First-principles data

Ti3SiN4 in Pm-3m, no. 221 by HSE06 (remark: the magnetic order is undecided) => total spin moment per formula unit 0.00 μB
LaCo2F7 in P212121, no. 19 by r2SCAN+U => total spin moment per formula unit 0.00 μB
PrZnSbO in P4/nmm, no. 129 by LDA (remark: other calculations of this phase find no net moment) => total spin moment per formula unit 2.01 μB
LuCo2As2 in I4/mmm, no. 139 by HSE03 (remark: another spin order may be lower) => total spin moment per formula unit 1.92 μB
Cs2SnI2Br4 in P42/mnm, no. 136 by r2SCAN+rVV10 => total spin moment per formula unit 0.00 μB
Zr5Bi in Cmmm, no. 65 by r2SCAN => total spin moment per formula unit 0.38 μB
GaGeS in R-3m, no. 166 by r2SCAN => total spin moment per formula unit 0.00 μB
Pb2Bi2Te4S in P-3m1, no. 164 by HSE06+D3 => total spin moment per formula unit 0.00 μB
La8BiSb5 in I-4, no. 82 by r2SCAN+rVV10 => total spin moment per formula unit 1.63 μB
CrNbVO6 in Pc by r2SCAN+U => total spin moment per formula unit 4.00 μB
MgPdBr6 in C2, no. 5 by r2SCAN+rVV10 => total spin moment per formula unit 0.00 μB
Mo3CoB3 in Cmcm by PBE => total spin moment per formula unit 0.00 μB
Mg4Al3Ru(HPO4)4(PO4)4·8H2O in P1, no. 1 by r2SCAN (remark: the magnetic order is undecided) => total spin moment per formula unit 1.00 μB
ThAlSi2 in P-3m1 by r2SCAN => total spin moment per formula unit 0.00 μB
Fe2CoPd in P4/mmm, no. 123 by PBE (remark: another spin order may be lower) => total spin moment per formula unit 7.67 μB
Ba5Ag6C32 in P2/m, no. 10 by r2SCAN => total spin moment per formula unit 0.00 μB